Compound	Symmetry	Functional	Zero-point energy by r2SCAN [meV per atom]	Top of the phonon spectrum by r2SCAN [cm⁻¹]	Lowest phonon among the waves that double the cell (negative if imaginary) by r2SCAN [cm⁻¹]	Ratio of the lowest phonon gap's upper edge to its lower (1 if there is no gap) by r2SCAN	Harmonic heat capacity per volume at 298 K by r2SCAN [MJ/(m³·K)]
Ni₂CaO₄	P2₁/m, No. 11	harmonic phonons (r²SCAN, with PBEsol+U's Born charges)	69.7	635	64	1	2.8